Mg2MnWO6 in R3, no. 146 was studied in r2SCAN+U, where its density equals 5.88 g cm⁻³ and its energy relative to the most stable decomposition products equals 31 meV per atom. Si2BP in R3m was studied in r2SCAN meta-GGA, where its density equals 2.58 g cm⁻³, its energy relative to the most stable decomposition products equals 280 meV per atom, its atomization energy per atom equals 4.69 eV atom⁻¹ and its density of states at the Fermi level equals 0.02 per eV per atom. Within r2SCAN meta-GGA, Mn6Co6Ga3Ge in R-3m is found to have a density of 8.25 g cm⁻³, an energy relative to the most stable decomposition products of 44 meV per atom, an atomization energy per atom of 3.98 eV atom⁻¹ and a density of states at the Fermi level of 0.51 per eV per atom. Sr2CuPdCl8 in Fmmm, no. 69 was studied in HSE06 hybrid DFT (remark: not the ground state), where its density equals 3.400 g cm⁻³, its mean nearest-neighbour distance equals 2.422 angstrom, its a equals 9.756 angstrom, its lattice constant b equals 9.969 angstrom, its average distance from Cu to its 4 nearest neighbors equals 2.296 angstrom and its average distance from Pd to its 4 nearest neighbors equals 2.312 angstrom. Within r2SCAN+rVV10, amorphous In20.7Zn9.8W7.2O62.3 (remark: a learned potential made the glass) is found to have a density of 6.72 g cm⁻³. Within r2SCAN+rVV10, amorphous Sb30Ge11Se59 (remark: a learned potential made the glass) is found to have a density of 4.899 g cm⁻³, a Young modulus of 17.959 GPa, an average coordination number of 2.553, a mean nearest-neighbour bond distance of 2.568 angstrom and an E_form of -0.178 eV atom⁻¹. AgRuS3 in P21 was studied in r2SCAN+rVV10, where its density equals 6.07 g cm⁻³, its energy relative to the most stable decomposition products equals 44 meV per atom, its atomization energy per atom equals 4.26 eV atom⁻¹ and its density of states at the Fermi level equals 0.11 per eV per atom. Sc3O4F in Cmc21 was studied in r2SCAN meta-GGA, where its density equals 3.38 g cm⁻³, its energy relative to the most stable decomposition products equals 30 meV per atom and its atomization energy per atom equals 6.95 eV atom⁻¹. Within r2SCAN+rVV10, Fe3Sb2 in C2/m is found to have a density of 7.06 g cm⁻³, an energy relative to the most stable decomposition products of 42 meV per atom, an atomization energy per atom of 4.03 eV atom⁻¹ and a density of states at the Fermi level of 0.55 per eV per atom. In5SnSb3Te in C222_1, no. 20 was studied in r2SCAN+rVV10, where its density equals 5.59 g cm⁻³, its energy relative to the most stable decomposition products equals 11 meV per atom and its atomization energy per atom equals 2.94 eV atom⁻¹. Within r2SCAN meta-GGA, magnesium tantalate in P-31m, no. 162 is found to have a density of 7.63 g cm⁻³, an energy relative to the most stable decomposition products of 92 meV per atom and an atomization energy per atom of 6.90 eV atom⁻¹. Pd2HfTaSe6 in P-3m1, no. 164 was studied in r2SCAN+rVV10, where its density equals 8.01 g cm⁻³, its energy relative to the most stable decomposition products equals 247 meV per atom, its atomization energy per atom equals 4.69 eV atom⁻¹ and its density of states at the Fermi level equals 0.58 per eV per atom. Within r2SCAN+rVV10, C5H9ON in P2_1/c, no. 14 is found to have a density of 1.30 g cm⁻³, an energy relative to the most stable decomposition products of 91 meV per atom and an atomization energy per atom of 4.49 eV atom⁻¹. Within GGA-PBEsol, Ca3Pt4Cd8 in Fm-3m, no. 225 is found to have a density of 9.87 g cm⁻³, an energy relative to the most stable decomposition products of -4 meV per atom and a density of states at the Fermi level of 0.46 per eV per atom. amorphous B16.4Si9.3P6.4Al3.6O64.4 was studied in r2SCAN+rVV10 (remark: a learned potential made the glass), where its density equals 2.259 g cm⁻³, its Young modulus equals 51.930 GPa, its average cation coordination number equals 3.616, its mean nearest-neighbour bond distance equals 1.520 angstrom and its E_form equals -2.662 eV atom⁻¹. Within r2SCAN+rVV10, amorphous Zr23.4La15.6O42.7N18.3 (remark: a learned potential made the glass) is found to have a density of 5.73 g cm⁻³. Within r2SCAN meta-GGA, Fe2Ni3 in C2/m, no. 12 is found to have a density of 8.62 g cm⁻³, an energy relative to the most stable decomposition products of 41 meV per atom, an atomization energy per atom of 4.73 eV atom⁻¹ and a density of states at the Fermi level of 0.66 per eV per atom. ReAlGe in P4/nmm, no. 129 was studied in r2SCAN+rVV10, where its density equals 11.11 g cm⁻³, its energy relative to the most stable decomposition products equals 32 meV per atom and its atomization energy per atom equals 5.51 eV atom⁻¹. Within r2SCAN+rVV10, SnC6P2H18Cl4 in P2_1/c, no. 14 is found to have a density of 1.91 g cm⁻³, an energy relative to the most stable decomposition products of -6 meV per atom and an atomization energy per atom of 3.78 eV atom⁻¹. mitrofanovite Pt3Te4 was studied in r2SCAN+D4, where its density equals 10.92 g cm⁻³, its energy relative to the most stable decomposition products equals -6 meV per atom and its density of states at the Fermi level equals 0.29 per eV per atom. WReS3Se in P3m1, no. 156 was studied in r2SCAN+D3(BJ), where its density equals 8.255 g cm⁻³, its mean nearest-neighbour distance equals 2.416 angstrom, its a equals 3.168 angstrom, its lattice parameter c equals 12.62 angstrom and its W-site bond length averaged over the 6 nearest neighbours equals 2.406 angstrom. Within r2SCAN meta-GGA, SrGaTeO5 in C2/c is found to have a density of 5.36 g cm⁻³. Within r2SCAN+rVV10, Zr2Ni2InBi in I-42d is found to have a density of 8.89 g cm⁻³, an energy relative to the most stable decomposition products of -74 meV per atom and an atomization energy per atom of 5.06 eV atom⁻¹. Within r2SCAN meta-GGA, YFeC in Imma, no. 74 is found to have a density of 5.47 g cm⁻³.